Within r2SCAN, KCo3Os4O12 (Im-3) is found to have a cell volume (Z = 2) of 418.0 Å³.
Within r2SCAN, InPd$_4$ (I4/m) is found to have a cell volume (Z = 2) of 157.4 Å³ and a volume per atom of 15.74 Å³.
Within optB88-vdW, SnSb$_2$Te$_4$ (R$\bar{3}$m) is found to have a cell volume (hexagonal axes) of 727.6 Å³ and a number of atoms in the cell of 21.
Within r2SCAN, NiTa (P4/nmm) is found to have a cell volume of 57.00 Å³ and a number of atoms in the cell of 4.
Within r2SCAN, K2Si3O7 (Cmc21) is found to have a cell volume (48 atoms) of 782.9 Å³.
Cu$_5$Cs$_3$O$_4$ (P2$_1$/c) was studied in r2SCAN, where its cell volume (48 atoms) equals 1105 Å³ and its volume per atom equals 23.03 Å³.
Within PET-OMAD-S (machine-learned potential), CdBi$_2$S$_4$ (I$\bar{4}$2d) is found to have a cell volume (Z = 4) of 720.6 Å³.
Within MS1, Cu$_7$Co (Fm$\bar{3}$m) (remark: not the ground state; doubtful) is found to have a cell volume (Z = 4) of 363.8 Å³.
red bronze KMo3O9 (C2/m) was studied in HSE06, where its cell volume (52 atoms) equals 743.6 Å³ and its volume per atom equals 14.30 Å³.
Within SCAN, Mg3SiO (Pm-3m) is found to have a cell volume (5 atoms) of 72.24 Å³.
Within PET-OMat-S (machine-learned potential), Pd$_2$AuGe (Fm$\bar{3}$m) is found to have a cell volume (16 atoms) of 260.2 Å³ and a volume per atom of 16.26 Å³.
Sn$_4$PdLa (Cmcm) was studied in r2SCAN, where its cell volume equals 618.5 Å³, its number of atoms in the cell equals 24 and its volume per atom equals 25.77 Å³.
IrYB$_2$ (Pnma) was studied in r2SCAN, where its cell volume equals 200.5 Å³, its number of atoms in the cell equals 16 and its volume per atom equals 12.53 Å³.
InCoY$_2$C (P4/mmm) was studied in r2SCAN, where its cell volume equals 97.15 Å³ and its number of formula units Z equals 1.
SnSrBr$_4$ (P2/m) was studied in r2SCAN+rVV10, where its cell volume equals 211.1 Å³, its number of atoms in the cell equals 6 and its volume per atom equals 35.18 Å³.
Within PBEsol, Cd$_2$MgS$_3$ (I$\bar{4}$m2) is found to have a cell volume of 288.1 Å³ and a number of formula units Z of 2.
CuAg3Ge2Se2Te4 (P1) was studied in PET-OMat-S (machine-learned potential), where its cell volume (Z = 1) equals 349.0 Å³.
InTl$_3$Br$_4$ (I4/mmm) was studied in r2SCAN+rVV10, where its cell volume (16 atoms) equals 572.3 Å³.
Within r2SCAN+rVV10, ThSe$_4$Br$_6$ (P$\bar{1}$) is found to have a cell volume of 361.8 Å³ and a number of atoms in the cell of 11.
Within r2SCAN, Ga2PAs (Pmc21) is found to have a cell volume of 171.5 Å³ and a number of formula units Z of 2.
Within PBEsol, Al$_3$ZnFeMn (I4/mmm) is found to have a cell volume (Z = 4) of 304.8 Å³.
inverse perovskite InSc$_3$C was studied in vdW-DF2, where its cell volume (5 atoms) equals 99.03 Å³ and its volume per atom equals 19.81 Å³.
Within PBEsol, TcCs$_2$FCl$_5$ (I4mm) is found to have a cell volume of 504.9 Å³ and a number of formula units Z of 2.
ordered ZnS$_{0.5}$Te$_{0.5}$ (P$\bar{4}$m2) was studied in PBEsol, where its cell volume equals 93.15 Å³ and its number of atoms in the cell equals 4.